Crystal & Space group & Case & Method & Remark & Result & experiment \\
\hline
Ba$_2$Fe$_2$As$_2$N & #12 & - & DFT (r2SCAN) & - & Weiss temperature -1470 K & - \\
Co2Fe0.25Hf0.75Al & Fm-3m & random alloy & DFT (r2SCAN) & - & mixing energy 39.6 meV per atom; interaction parameter Ω 0.845 eV per shared site; total spin moment per atom 0.50 μ_B/atom; D$_{calc}$ 9.35 g cm⁻³; (V − V$_{Vegard}$)/V$_{Vegard}$ -0.6 % & - \\
Y$_2$Co$_2$In$_3$ & #12 & - & DFT (r2SCAN) & - & Y 4d PDOS per atom integrated over occupied states 2.1; occupied Y 4d band center relative to the Fermi level -2.00 eV; Co 3d PDOS per atom integrated over occupied states 7.8; occupied Co 3d band center relative to the Fermi level -2.13 eV; In 5s PDOS per atom integrated over occupied states 1.1; occupied In 5s band center relative to the Fermi level -6.10 eV & - \\
Ba$_2$CrN$_3$ & #2 & - & DFT (r2SCAN) & - & mean on-site force constant Φ$_{ii}$ of Ba 89 N/m; mean on-site force constant Φ$_{ii}$ of Cr 616 N/m; mean on-site force constant Φ$_{ii}$ of N 205 N/m & - \\
ordered ScSb$_{0.75}$P$_{0.25}$ & #65 & - & DFT (r2SCAN) & - & N(E$_F$) with SOC 0.15 per eV per atom & - \\
SnSeS & #186 & - & r2SCAN+rVV10 & - & single-axis rms displacement u$_{rms}$ (Sn, 298 K) 0.110 Å; single-axis rms displacement u$_{rms}$ (Se, 298 K) 0.109 Å; single-axis rms displacement u$_{rms}$ (S, 298 K) 0.108 Å & - \\
Hf$_4$CoZn$_3$ & #123 & - & DFT (r2SCAN) & - & average volume of hafnium atoms by Bader partitioning 16.0 Å3; average volume of cobalt atoms by Bader partitioning 18.1 Å3; average volume of zinc atoms by Bader partitioning 18.6 Å3 & - \\
ScHfCu$_4$ & #123 & - & DFT (r2SCAN) & - & orbital-resolved DOS at E$_F$ for Sc 3d (eV⁻¹ per Sc atom) 0.31; orbital-resolved DOS at E$_F$ for Hf 5d (eV⁻¹ per Hf atom) 0.80; orbital-resolved DOS at E$_F$ for Cu 3d (eV⁻¹ per Cu atom) 0.056 & - \\
BaPt$_2$Ga$_2$ & #129 & - & DFT (r2SCAN) & - & λ at the reflectance dip 420 nm; R$_{min}$ at the reflectivity dip 40 % & - \\
PdGeTe4 & P2/m & - & r2SCAN+rVV10 & - & Ge-site V$_{zz}$ -2.43 ×10²¹ V/m²; Ge-site field-gradient asymmetry parameter 0.78; magnitude of C$_Q$(Ge) 11.5 MHz; highest nuclear quadrupole resonance frequency of germanium 1.82 MHz & - \\
β-HfMo$_2$O$_8$ & #15 & biaxial ε$_∥$ = +2%, (001) plane & hybrid DFT (HSE06) & - & longest Hf–X distance (X = first-shell neighbor) 2.369 Å; ε$_⊥$ (normal to the (001) plane) -1.455 % & - \\
Mg$_3$Cu$_5$ & #123 & - & DFT (r2SCAN) & - & DOS at E$_F$ 0.29 per eV per atom & - \\
SrAl$_2$S$_4$ & #97 & fixed BaAl$_2$S$_4$ cell & revTPSS & - & calculated E$_{gap}$ 3.94 eV & - \\
Rb$_3$AcNp$_2$Te$_6$ & #12 & - & r2SCAN+rVV10 & - & net magnetization 0.67 μ_B/atom & - \\
t-BaF$_{4}$Sn & - & - & r2SCAN+rVV10 & - & E$_{hull}$ 0.0 meV per atom; atomisation energy per atom 4.93 eV/atom; D$_{calc}$ 5.49 g cm⁻³; formation energy per atom including spin-orbit coupling -3.383 eV/atom & density = 5.15 g/cm³ (tetragonal, X-ray density) \\
ZrGa$_3$ & #221 & - & DFT (r2SCAN) & - & ε$_2$ at 3 eV excluding the intraband (Drude) term 17; ε$_2$ at 5 eV excluding the intraband (Drude) term 12 & - \\
CdBeS$_2$ & #122 & evaluated at temperature T = 600 K & DFT (r2SCAN) & - & upper cut-off frequency enclosing 50% of the integrated spectral thermal conductivity κ(ω) for 100 nm grains 52 cm^-1; upper cut-off frequency enclosing 90% of the integrated spectral thermal conductivity κ(ω) for 100 nm grains 214 cm^-1 & - \\
stranskiite (CuZn$_2$(AsO$_4$)$_2$) & - & - & DFT (r2SCAN) & - & average volume of copper atoms by Bader partitioning 11.7 Å3; average volume of zinc atoms by Bader partitioning 9.7 Å3; average volume of arsenic atoms by Bader partitioning 7.4 Å3; average volume of oxygen atoms by Bader partitioning 13.7 Å3 & - \\
CaRhGa4 & Cmcm & - & DFT (r2SCAN) & - & ε$_2$ at 0.5 eV excluding the intraband (Drude) term 115; ε$_2$ at 0.75 eV excluding the intraband (Drude) term 69; ε$_2$ at 1 eV excluding the intraband (Drude) term 46; ε$_2$ at 1.25 eV excluding the intraband (Drude) term 35; ε$_2$ at 1.5 eV excluding the intraband (Drude) term 27; ε$_2$ at 2 eV excluding the intraband (Drude) term 21 & - \\
Mn$_2$Hf$_2$CSi$_2$ & #139 & non-spin-polarized & HISS & - & density of states within about 0.4 eV of the Fermi energy 0.366 states/eV per atom & - \\
TaNbWRu & #216 & - & DFT (r2SCAN) & - & plasma energy ħω_p 3.97 eV; Fermi velocity v$_F$ (rms) 6.12 ×10⁵ m/s; ρ·λ 20.3 ×10⁻¹⁶ Ω m² & - \\
Mn$_7$(PO$_4$)$_6$ & #2 & - & hybrid DFT (HSE06) & - & calculated E$_{gap}$ 1.79 eV & - \\
PuOsB4 & Cmmm & - & DFT (r2SCAN) & - & (ρλ)_max (worst transport axis) 96.4 ×10⁻¹⁶ Ω m² & - \\
Ag$_6$PtF$_{12}$ & #148 & - & DFT (r2SCAN) & - & single-axis rms displacement u$_{rms}$ (Ag, 0 K) 0.047 Å; single-axis rms displacement u$_{rms}$ (Pt, 0 K) 0.034 Å; single-axis rms displacement u$_{rms}$ (F, 0 K) 0.075 Å & - \\
BaBi$_2$O$_6$ & #162 & bismuth vacancy defect, in equilibrium with the host's decomposition products & r2SCAN with HSE06 band edges & - & defect formation energy at the valence band maximum (q = +3) -1.14 eV; defect formation energy at the valence band maximum (q = +2) -0.15 eV; defect formation energy at the valence band maximum (q = +1) 1.45 eV; defect formation energy at the valence band maximum (q = 0) 3.38 eV & - \\
ML α-In$_2$Se$_3$ (octahedral In down) on a Ti$_2$CCl$_2$ electrode & - & - & r2SCAN+rVV10 & - & unrelaxed W$_{sep}$ 0.244 J/m²; vertical distance between the monolayer and the surface 3.426 Å; contact work function 4.643 eV; sheet-induced vacuum level shift -0.676 eV & - \\
InAlB$_2$Sb$_3$P & #25 & - & hybrid DFT (HSE06) & - & density of states within about 0.4 eV of the Fermi energy 0.109 states/eV per atom; enthalpy of mixing ΔH$_{mix}$ from the Pmm2 end members InAlB$_2$P$_4$ and InAlB$_2$Sb$_4$ 40.17 meV per atom & - \\
2H-MoS$_2$ & #194 & selenium-tantalum pair (Se$_{\mathrm{S}}$–Ta$_{\mathrm{Mo}}$) & hybrid DFT (HSE06) & - & pair binding energy (E$_F$ at the VBM, isolated defects minus complex) -0.06 eV; pair binding energy (E$_F$ at midgap, isolated defects minus complex) -0.06 eV; pair binding energy (E$_F$ at the CBM, isolated defects minus complex) -0.06 eV; pair binding energy (neutral defects, isolated defects minus complex) -0.06 eV & - \\
Ta$_2$Be$_3$Al & #194 & - & DFT (r2SCAN) & - & N(E$_F$) with SOC 0.55 per eV per atom; binding energy per atom relative to free atoms (SOC included) 5.32 eV/atom & - \\
K$_2$Pt(IO$_3$)$_6$ & #148 & hole-type charge carriers & HSE06 + spin-orbit coupling & The holes are so heavy that they may hop rather than move in bands, which the calculation assumes & (S²σ/τ)_max at T = 300 K 4.3 ×10¹⁰ W/(m K² s); (S²σ/τ)_max at T = 600 K 3.7 ×10¹⁰ W/(m K² s); (S²σ/τ)_max at T = 900 K 3.3 ×10¹⁰ W/(m K² s) & - \\
AcIrAsO & #129 & - & DFT (r2SCAN) & - & As 4s PDOS per atom integrated over occupied states 1.6; occupied As 4s band center relative to the Fermi level -12.52 eV; As 4p PDOS per atom integrated over occupied states 3.4; occupied As 4p band center relative to the Fermi level -4.94 eV; O 2p PDOS per atom integrated over occupied states 4.6; occupied O 2p band center relative to the Fermi level -4.19 eV & - \\
SrY$_3$Ir & #11 & - & DFT (r2SCAN) & - & net magnetization 0.01 μ_B/atom & - \\